DFT results

| compound | space group | functional | result |
|---|---|---|---|
| cubic WAmRa2O6 | Fm-3m, #225 | r²SCAN+U | energy above hull 2 meV/atom; states at Fermi level 0.19 per eV per atom; unenhanced Sommerfeld coefficient 4.5 mJ/(mol K²); density 10.04 g/cm³; states at Fermi level with spin-orbit coupling 0.20 per eV per atom |
| tetragonal InZn2Hf3 | P4/mmm, #123 | r2SCAN | energy above hull 53 meV/atom; cohesive energy 4.28 eV/atom; states at Fermi level 0.75 per eV per atom; unenhanced Sommerfeld coefficient 10.62 mJ/(mol K²); density 11.43 g/cm³; formation energy with spin-orbit coupling -0.208 eV/atom |
| Ba2TeS | P63/mmc | r²SCAN+rVV10 | vibrational entropy (50 K) 31.6 J/(mol K); vibrational entropy (100 K) 78.8 J/(mol K); vibrational entropy (200 K) 140.8 J/(mol K); vibrational entropy (298 K) 179.2 J/(mol K); vibrational entropy (600 K) 248.0 J/(mol K); vibrational entropy (1000 K) 298.8 J/(mol K) |
| CuNi3Sn2Sb | Cm | PBEsol+DMFT | electronic heat capacity coefficient γ 8.421 mJ/(mol K²) |
| triclinic ZnAu3Pd2 | P-1, #2 | r2SCAN | energy above hull 55 meV/atom; cohesive energy 3.54 eV/atom; states at Fermi level 0.33 per eV per atom; unenhanced Sommerfeld coefficient 4.62 mJ/(mol K²); density 15.02 g/cm³; formation energy with spin-orbit coupling -0.222 eV/atom |
| CaCoRuP2 | I-4m2 | r2SCAN | energy above hull 39 meV/atom; cohesive energy 4.88 eV/atom; states at Fermi level 0.37 per eV per atom; unenhanced Sommerfeld coefficient 4.40 mJ/(mol K²); density 5.45 g/cm³ |
| Ti2CrPt | P4/mmm | r2SCAN | energy above hull 71 meV/atom; cohesive energy 5.17 eV/atom; states at Fermi level 0.52 per eV per atom; unenhanced Sommerfeld coefficient 4.96 mJ/(mol K²); density 9.68 g/cm³; formation energy with spin-orbit coupling -0.531 eV/atom |
| tetragonal ordered Ta0.8Nb0.2Rh | P4/mmm, #123 | r2SCAN | energy above hull 27 meV/atom; cohesive energy 7.04 eV/atom; states at Fermi level 0.71 per eV per atom; unenhanced Sommerfeld coefficient 3.36 mJ/(mol K²); density 14.15 g/cm³; formation energy with spin-orbit coupling -0.494 eV/atom |